crystal  symmetry  case  functional  remark  result
K1 Li2 Rb1 Te4 Zr1  P2, #3  -  DFT-PBEsol  -  average high-frequency dielectric constant 5.195; isotropically averaged refractive index n(λ → ∞) 2.279
Na2InGaH4  Amm2  +1.6% uniaxial strain along [001]  DFT-PBEsol  doubtful  average high-frequency dielectric constant 7.434; isotropically averaged refractive index n(λ → ∞) 2.727
Li4HfTi3Rh4Pb4  P-43m  -  EV93  doubtful  average high-frequency dielectric constant 21.85; isotropically averaged refractive index n(λ → ∞) 4.674
Cd1 Cu2 S3 Si1 Te1  Cm, #8  -  DFT-PBEsol  doubtful  average high-frequency dielectric constant 9.255; isotropically averaged refractive index n(λ → ∞) 3.042
MgNb2O6  C2/m  -  DFT-r2SCAN  doubtful: the cells may differ in a second way, such as a distortion that only some of them made, so their differences needn't come from the stated change  average high-frequency dielectric constant 4.125
Al1 Cu2 In1 S3 Se1  P1, #1  -  DFT-PBEsol  doubtful  average high-frequency dielectric constant 8.929; isotropically averaged refractive index n(λ → ∞) 2.988
Al4 Ge1 O8  C2/m, #12  -  r2SCAN+D3(BJ)  -  average high-frequency dielectric constant 3.027; isotropically averaged refractive index n(λ → ∞) 1.740
Hg2Zn5S7  I-4m2  -  DFT-r2SCAN  doubtful  average high-frequency dielectric constant 6.435; isotropically averaged refractive index n(λ → ∞) 2.537
CdInAlTe4  I-4  -  DFT-PBEsol  doubtful  average high-frequency dielectric constant 9.268; isotropically averaged refractive index n(λ → ∞) 3.044
ScAl3S4F4  P3m1  -  GAM  -  average high-frequency dielectric constant 3.298; isotropically averaged refractive index n(λ → ∞) 1.816; extraordinary minus ordinary refractive index -0.332
chalcopyrite MgSiAs2  -  +5.4% shear, axes [001] and [100]  EV93  -  average high-frequency dielectric constant 9.025; isotropically averaged refractive index n(λ → ∞) 3.004
O1 Po1 Sr2  P4/nmm, #129  +4.5% shear, axes [001] and [110]  r2SCAN+D3(BJ)  -  average high-frequency dielectric constant 5.287; isotropically averaged refractive index n(λ → ∞) 2.299
Ag2 Bi1 O4 Sb1  C2, #5  at the lattice parameters of K2BiSbO4  DFT-PBEsol  doubtful  average high-frequency dielectric constant 5.830; isotropically averaged refractive index n(λ → ∞) 2.414
SrLaPSe  R3m  -  DFT-r2SCAN  -  average high-frequency dielectric constant 7.285; isotropically averaged refractive index n(λ → ∞) 2.699